DFT results

CaBi3O13P3 (P21/m, no. 11); r²SCAN shifted to the HSE06 gap + SOC; n(589 nm) at 18° from the a axis 1.97; index of refraction at 589 nm for light polarized 26° from the c-axis 2.02; n (E ∥ b, λ = 589 nm) 2.06
cubic InSb(110) on tetragonal SnO2(100); r²SCAN+rVV10; work of separation (WoS) 0.898 J/m²; minimum atom–atom distance between film and substrate 2.17 Å; potential step due to the interface dipole -1.45 eV
HfGeTe3 (Pnma, no. 62); HSE06 hybrid DFT; calculated E_g^dir 0.55 eV
(001) AlMn2ReC surface (P4/mmm, no. 123); r2SCAN meta-GGA; specific surface energy 2.29 J/m²
La2OSe2 (Pnma, no. 62), 300 K; r²SCAN+rVV10; κ_ph ∥ a 0.98 W m⁻¹ K⁻¹; phonon thermal conductivity along b 3.7 W m⁻¹ K⁻¹; lattice thermal conductivity along the c axis 2.3 W m⁻¹ K⁻¹
AlPbF7 (Imma, no. 74); r2SCAN meta-GGA; cell volume per atom 15.1 Å³/atom
PdFe5Mn2 (Imm2, no. 44); DFT (PBEsol) (remark: not the ground state); mass per unit volume 9.568 g/cm3; average distance from each atom to its closest neighbor 2.382 Å; unit-cell parameter a 2.491 Å; b-axis lattice constant 15.95 Å; cell length c 4.328 Å; mean distance d_avg of the 12 nearest atoms from the Pd site 2.528 Å
CuSiF6·4H2O (P21/c); r²SCAN+rVV10; density-of-states mass of conduction electrons 30 m_0; 300 K effective density of conduction-band states N_C 4.2e+21 cm^-3; separation between the lowest conduction band and the next one of the same spin 0.00 eV; spin splitting between the conduction band edges 3.15 eV; density of states effective mass of holes 18 m_0; effective DOS N_v (T = 300 K) 1.9e+21 cm^-3
Zn2HgCdSe4 (P3m1, no. 156); r2SCAN meta-GGA; calculated energy band gap 0.59 eV
Hf2CAs (P63/mmc, no. 194); r2SCAN meta-GGA; imaginary part of the interband dielectric function at 0.5 eV 17; imaginary part of the interband dielectric function at 0.75 eV 7.4; imaginary part of the interband dielectric function at 1 eV 7.0; imaginary part of the interband dielectric function at 1.25 eV 7.8; imaginary part of the interband dielectric function at 1.5 eV 8.3; imaginary part of the interband dielectric function at 2 eV 14
Ga2BaGe2 (I4/mmm, no. 139); a learned potential, on a structure that the potential relaxed and DFT didn't; MLIP-relaxed volume (no DFT relaxation) 23.16 Å³/atom; MLIP formation energy (MLIP-relaxed structure, no DFT relaxation) -0.383 eV/atom; machine-learned force field energy above the hull of competing phases (MLFF-optimised geometry, not optimised by DFT) 76 meV/atom
BaLa2Ti3O10 (Cmcm); r2SCAN meta-GGA; bulk modulus B 139 GPa
CaSrLi4Si2O8 (Pbcm, no. 57); r2SCAN meta-GGA; specific heat at constant volume at 298 K 0.808 kJ/(kg K)
RuLu6O12 (R-3, no. 148); r2SCAN meta-GGA; average phonon frequency ⟨ω⟩ 315 cm⁻¹; Debye temperature from the mean phonon frequency 605 K; maximum phonon gap 19 cm⁻¹; energy of zero-point lattice vibrations 58.7 meV/atom; specific heat at constant volume at 298 K 0.283 kJ/(kg K)
In5PSb4 (R3m); PET-OMat-S (machine-learned potential); stiffness matrix element C44 15.69 GPa; Poisson's ratio (Voigt–Reuss–Hill average) 0.299; Vickers hardness H_V from an empirical formula 2.789 GPa; aggregate compressional wave velocity V_P 3.500 km s⁻¹; polycrystalline transverse sound velocity 1.874 km s⁻¹; Θ_D (elastic) 191.4 K
Zn9Ir2Sr (I41/amd, no. 141); r2SCAN meta-GGA; per-atom electron population of the occupied Ir(5d) states 8.7; band center ε_5d − E_F of occupied Ir states -2.57 eV; per-atom electron population of the occupied Zn(3d) states 10; band center ε_3d − E_F of occupied Zn states -7.53 eV
CdKRbBr4 (P21/m, no. 11); r²SCAN+rVV10; zz component of the Rb electric-field-gradient tensor in its principal axis system -1.60 ×10²¹ V/m²; (V_xx − V_yy)/V_zz at the Rb site 0.26; magnitude of e²qQ/h at the Rb site 5.17 MHz; highest Rb NQR frequency 2.61 MHz; zz component of the K electric-field-gradient tensor in its principal axis system -0.85 ×10²¹ V/m²; (V_xx − V_yy)/V_zz at the K site 0.87
InCrTaO6 (P42nm); r²SCAN+U; ab-plane hole mass 2.1 m_0; hole effective mass along c 10 m_0
tetragonal BaSe3(001) deposited on orthorhombic GeAsSe(001); r²SCAN+rVV10 with HSE06 band edges; valence-band edge of BaSe3 above that of GeAsSe -0.46 eV; conduction-band edge of BaSe3 above that of GeAsSe -0.88 eV
L12 Fe3Ga (Pm-3m); r2SCAN meta-GGA; mass per unit volume 8.16 g/cm3; energy above the convex hull of competing phases -26 meV/atom; energy of cohesion 4.33 eV/atom; D(E_F) 0.39 per eV per atom
KCs3Sb2O5 (Cm, no. 8); r²SCAN + SOC; electronic band gap at the r2SCAN+SOC level 2.78 eV
Al3GaN4 (Pm, no. 6), neutral gallium monovacancy (V(Ga)), Ga-rich; r2SCAN meta-GGA; unrelaxed formation energy E_f 8.00 eV; total magnetic moment change ΔM 3 μB
IrCaSr3 (C2/c, no. 15); r²SCAN+rVV10; ħω_p 2.54 eV; Fermi velocity v_F (rms) 4.33 ×10⁵ m/s; electrical resistivity times electron MFP 34.3 ×10⁻¹⁶ Ω m²; lowest Drude plasma frequency 2.22 eV; Drude plasma energy (maximum over directions) 3.00 eV; product of bulk resistivity and mean free path (ρ_0λ) along the optimal axis 25.2 ×10⁻¹⁶ Ω m²
Au5Pt (P2/m, no. 10); r2SCAN meta-GGA (remark: doubtful: it includes the strain energy of another functional's geometry); formation energy 0.02 eV/atom